First-principles data

Zr6CN5 in C2/m
functional: r²SCAN
shear modulus: 164 GPa
Young's modulus: 405 GPa

Ce-Ni-Rh compound Ce2NiRh3 in R-3m, (10-17) slab
functional: r²SCAN
surface energy: 1.55 J/m2

CaZn2In2 in I4/mmm
functional: r²SCAN
resistivity times mean free path along worst axis: 13.4 ×10⁻¹⁶ Ω m²

Pb5S2Se2Te in R3m, +2% uniaxial deformation along [0001]
functional: r2SCAN+rVV10
volume: 28.9 Å³/atom

Ag-Zn-Ga compound Ag6ZnGa in P4/mmm, (112) slab
functional: r²SCAN
surface energy: 0.86 J/m2

Ag2CuAsO4 in P1, F-on-O substitution, Wyckoff site 1a, x = 0.09, y = 0.26, z = 0.26
functional: r2SCAN with HSE06 band edges
transition level above valence band (+1/-1): 0.86 eV
transition level below conduction band (+1/-1): 0.24 eV

melt-quenched amorphous Sc0.4O0.6, C-on-O substitution, site-averaged
functional: HSE06
remark: this method failed its lab check; a learned potential made the glass; often metastable
transition level above valence band (0/-1): 3.52 eV
transition level below conduction band (0/-1): 1.97 eV

C4H16Cl6N2Pt in Immm, at 4 GPa
functional: HSE06+D3
calculated smallest direct gap: 3.506 eV

MgZnY4Sc2N2 in I4/mmm
functional: vdW-DF-C09
volume: 20.2 Å³/atom

Ru(0001) [P6_3/mmc]/BaHBr(001) [P4/nmm]
functional: r2SCAN+rVV10
shortest distance across: 2.63 Å
interface dipole: 1.03 eV

Fe-Ag-Ni compound FeAgNi in I4mm
functional: PBEsol
lowest optical phonon at the zone centre (negative if imaginary): 125.7 cm⁻¹

CdCoIO6 in P312
functional: HSE06
calculated band gap: 3.27 eV

C22H30MnN12O8 in P-1
functional: HSE06
calculated band gap: 3.56 eV

Bi5Nb3O15 in Pnc2, (100) surface, ending in half a plane of Bi over O, from the bulk band edges
functional: r2SCAN+rVV10
surface ionization energy: 5.54 eV

HfN(100) [Fm-3m]/LiZnN(100) [F-43m]
functional: r2SCAN+rVV10
shortest distance across: 2.00 Å
interface dipole: -0.49 eV

Cs2SnF6 (cesium hexafluorostannate) in P-3m1
functional: r2SCAN+SOC
calculated smallest direct gap: 6.632 eV

α-quartz silicon dioxide in P3_221, Hf-on-Si substitution next to a Cu interstitial defect
functional: HSE06
net spin moment (charge +2): 1 μB
net spin moment (charge +1): 0 μB

GaNbO4 in F-43m
functional: HSE06+BSE
binding energy of the lowest direct exciton: 2.473 eV
energy of the lowest bright exciton: 4.346 eV
refractive index at 589 nm with excitons: 1.711

magnesium copper arsenide (Mg3Cu3As4) in P-43m
functional: PET-OMat-S (machine-learned potential)
longitudinal speed of sound in a polycrystal: 4.327 km/s
transverse speed of sound in a polycrystal: 1.914 km/s
elastic Debye temperature: 235.8 K

rubidium sodium manganese oxide (Rb2NaMnO4) in P2_1/m, (010) slab, terminated by O over Rb2NaMnO2, from the bulk band edges
functional: HSE06
surface ionization energy: 5.80 eV

zirconium ruthenium aluminum silicide (Zr3RuAl3Si2) in P-62m
functional: r²SCAN
interband ε2 (3 eV): 21
interband ε2 (5 eV): 10

CaRh3GeSi in P-6m2
functional: r²SCAN
states at the Fermi level per eV per atom of its element (Ca 3d): 0.12
states at the Fermi level per eV per atom of its element (Rh 4d): 0.33
states at the Fermi level per eV per atom of its element (Ge 4s): 0.023
states at the Fermi level per eV per atom of its element (Ge 4p): 0.24
states at the Fermi level per eV per atom of its element (Si 3p): 0.21

Mg3Y2Si3N8 in Pm, neutral Si vacancy (site 2 of 2), relative to the pure elements, supercell of 32 atoms
functional: SevenNet-l3i5+D3(BJ) (machine-learned potential)
formation energy: 10.91 eV

Mn-Co-Ni compound Mn3Co3Ni2 in Immm, ε_biax = +3% in the (100) plane, all other strains zero
functional: HSE06
net magnetic moment: 2.16 μB/atom

ordered Ge0.4Sn0.6 in R3m
functional: PET-MAD-S 1.6 (machine-learned potential)
lowest optical phonon at the zone centre (negative if imaginary): 28.19 cm⁻¹

C14 TiMn2, (10-11) slab
functional: r²SCAN
work function: 3.60 eV

wurtsalt ZnZrN2 in P3m1, Zr vacancy, in equilibrium with the phases into which the crystal would decompose
functional: r2SCAN with HSE06 band edges
remark: further charges may be stable
formation energy with Fermi level at valence band top (charge +2): 3.48 eV
formation energy with Fermi level at valence band top (charge +1): 5.14 eV
formation energy with Fermi level at valence band top (charge 0): 6.55 eV
formation energy with Fermi level at valence band top (charge -4): 10.76 eV

Ba-Au-Al compound BaAu6Al in R-3m
functional: r²SCAN
calculated band gap: 0.00 eV

La-Fe-Sn compound La3Fe2Sn7 in Cmmm
functional: r²SCAN
formation energy: -0.48 eV/atom

Fe5WSi4 in P4/mmm, (110) surface, 7.7 Å film
functional: PBEsol
work function: 4.93 eV

hexagonal zinc telluride in P6_3mc, Al-on-Zn substitution
functional: r2SCAN+rVV10 with HSE06 band edges
transition level above valence band (+1/-1): 2.05 eV
transition level below conduction band (+1/-1): 0.29 eV

yttrium nickel germanide (YNi2Ge2) in I4/mmm, La in dilute solid solution
functional: r²SCAN
remark: it replaces Y
heat of solution at saturation: 0.12 eV
change of volume: 6.4 Å³ per solute atom